First-principles data

r2SCAN+rVV10 gives NaTl₂InCl₄ (P2/m, monoclinic) an electrons per atom (filled shells, Cl 3p) of 5.5 and a band centre from the valence band top (filled shells, Cl 3p) of -3.43 eV. r²SCAN gives ScMg₂ (I4/mmm, tetragonal) an electrons per atom (filled shells, Sc 3d) of 2.1 and a band centre from the Fermi level (filled shells, Sc 3d) of -0.98 eV. r²SCAN gives Ag₆Au₂Se₃S (C2, monoclinic) an electrons per atom (filled shells, S 3p) of 4.9 and a band centre from the valence band top (filled shells, S 3p) of -3.46 eV. r²SCAN gives TiV₂Rh (F-43m, cubic) an electrons per atom (filled shells, Ti 3d) of 2.9, a band centre from the Fermi level (filled shells, Ti 3d) of -2.00 eV, an electrons per atom (filled shells, V 3d) of 3.9, a band centre from the Fermi level (filled shells, V 3d) of -1.54 eV, an electrons per atom (filled shells, Rh 4d) of 8.2 and a band centre from the Fermi level (filled shells, Rh 4d) of -3.64 eV. r²SCAN gives LaPtGa₆ (P4/mmm, tetragonal) an electrons per atom (filled shells, La 5d) of 2.1, a band centre from the Fermi level (filled shells, La 5d) of -2.77 eV, an electrons per atom (filled shells, La 4f) of 0.2, a band centre from the Fermi level (filled shells, La 4f) of -1.33 eV, an electrons per atom (filled shells, Pt 5d) of 8.9 and a band centre from the Fermi level (filled shells, Pt 5d) of -4.11 eV. r²SCAN predicts that MoCrGaC (P-6m2, hexagonal) has an electrons per atom (filled shells, Ga 4p) of 2.1, a band centre from the Fermi level (filled shells, Ga 4p) of -3.63 eV, an electrons per atom (filled shells, C 2p) of 3.2 and a band centre from the Fermi level (filled shells, C 2p) of -5.11 eV. r²SCAN gives CaZn3Al2 (P6/mmm) an electrons per atom (filled shells, Zn 3d) of 9.9, a band centre from the Fermi level (filled shells, Zn 3d) of -8.11 eV, an electrons per atom (filled shells, Al 3p) of 3.1 and a band centre from the Fermi level (filled shells, Al 3p) of -3.89 eV. r2SCAN+U predicts that Y2CuB4O10 (P21/c) has an electrons per atom (filled shells, Y 4d) of 1.1, a band centre from the valence band top (filled shells, Y 4d) of -3.30 eV, an electrons per atom (filled shells, Cu 3d) of 9.2, a band centre from the valence band top (filled shells, Cu 3d) of -3.43 eV, an electrons per atom (filled shells, B 2p) of 1.0 and a band centre from the valence band top (filled shells, B 2p) of -5.74 eV. r²SCAN gives La3VN5 (I4/mcm) an electrons per atom (filled shells, N 2p) of 3.9 and a band centre from the Fermi level (filled shells, N 2p) of -1.84 eV. r²SCAN gives InHf₄N₃ (P6₃/mmc, hexagonal) an electrons per atom (filled shells, N 2p) of 4.1 and a band centre from the Fermi level (filled shells, N 2p) of -6.06 eV. r²SCAN predicts that Dy₂Pt₉Ge₃ (C2/c, monoclinic) has an electrons per atom (filled shells, Ge 4p) of 2.8 and a band centre from the Fermi level (filled shells, Ge 4p) of -5.02 eV. r²SCAN predicts that Ca₅MgZn₆ (Immm, orthorhombic) has an electrons per atom (filled shells, Zn 3d) of 10 and a band centre from the Fermi level (filled shells, Zn 3d) of -7.21 eV.